Simulation summary

crystal  symmetry  theory  high-frequency dielectric constant  index of refraction (n)  Δn  normal-incidence reflectance below the band gap  electronic polarizability volume [Å³ per formula unit]  experiment
Tutton's salt Cs2Ni(SO4)2·6H2O  -  HSE  2.26  1.50  0.009  0.041  25.3  refractive index = 1.5087 (at 589 nm, least principal value, 298 K), size of the birefringence = 0.0075 (monoclinic Tutton's salt, single crystal, at 589 nm)
CaZr2IrO8 (calcium zirconium iridium oxide)  Cmmm  HSE  6.14  2.48  0.295  0.181  23.1  -